DFT results

Calculations on Tl2I3Br (space group P21/m) with r2SCAN+rVV10 yield a cell volume of 454.1 Å³, a number of atoms in the cell of 12 and a volume per atom of 37.84 Å³.
Calculations on Zr4NiCo (space group I422) with DFT-HSE06 yield a cell volume (Z = 2) of 218.2 Å³.
With DFT-PBEsol, we obtain for Ca3Mg3Gd2 (space group R-3m) a cell volume (hexagonal axes, Z = 3) of 743.4 Å³.
Calculations on Sc8PdGa2 (space group C2/m) with DFT-r2SCAN yield a cell volume of 474.5 Å³, a number of atoms in the cell of 22 and a volume per atom of 21.57 Å³.
With r2SCANh, we obtain for Cu2B2Se3S (space group C2) a cell volume (16 atoms) of 257.8 Å³ and a volume per atom of 16.11 Å³.
Calculations on Fe2OF3 (space group Amm2) with r2SCAN+U yield a cell volume (Z = 2) of 139.3 Å³.
Calculations on BaTe3 (space group P-421m) with DFT-PBEsol yield a cell volume of 266.8 Å³ and a number of atoms in the cell of 8.
With GFN1-xTB (tight binding), we obtain for Ge a cell volume (8 atoms) of 195.1 Å³ and a volume per atom of 24.38 Å³.
With DFT-r2SCAN, we obtain for Ti2MoSb (space group P4/mmm) a cell volume (Z = 1) of 69.05 Å³.
With r2SCAN+rVV10, we obtain for Cu2AgP2 (space group P1) a cell volume (Z = 16) of 1230 Å³.
Calculations on MgHg3Se2Te2 (space group Cmm2) with DFT-HSE06 yield a cell volume (16 atoms) of 506.1 Å³.
With DFT-r2SCAN, we obtain for ScTi (space group Amm2) a cell volume (Z = 10) of 418.6 Å³.
With M06-SX, we obtain for Cs2SrMnI2Br4 (space group I4/mmm) a cell volume (20 atoms) of 789.9 Å³ and a volume per atom of 39.49 Å³.
Calculations on Ti2Nb3Ga3 (space group P63/mcm) with DFT-r2SCAN yield a cell volume (16 atoms) of 263.8 Å³ and a volume per atom of 16.49 Å³.
Calculations on Sr2CdO3 (space group P-3m1) with DFT-r2SCAN yield a cell volume of 93.48 Å³ and a number of formula units Z of 1.
With DFT-r2SCAN, we obtain for CaLaMgGa (space group F-43m) a cell volume of 445.1 Å³, a number of formula units Z of 4 and a volume per atom of 27.82 Å³.
With DFT-PBE, we obtain for RhCo2 (space group P-3m1) a cell volume of 36.91 Å³ and a number of formula units Z of 1.
Calculations on YB2 (space group I4/mmm) with OFR2 yield a cell volume of 92.61 Å³ and a number of atoms in the cell of 6.
Calculations on MnWO4 (space group F-43m) with DFT-HSE06 yield a cell volume (24 atoms) of 664.1 Å³.
Calculations on AgAl (space group R-3m) with SevenNet-0 (machine-learned potential) yield a cell volume (hexagonal axes, 6 atoms) of 101.7 Å³.
With DFT-r2SCAN, we obtain for PbSbO(PO4) (space group P-1) a cell volume (Z = 2) of 239.2 Å³ and a volume per atom of 14.95 Å³.
With DFT-r2SCAN, we obtain for ZnZrN2 (space group Pna21) a cell volume (16 atoms) of 216.8 Å³.
Calculations on ZrClF (space group R-3m) with HSE06+D3 yield a cell volume (hexagonal axes, Z = 6) of 297.2 Å³.
Calculations on K (space group Fm-3m) with DFT-PBE yield a cell volume (4 atoms) of 293.4 Å³ and a volume per atom of 73.36 Å³.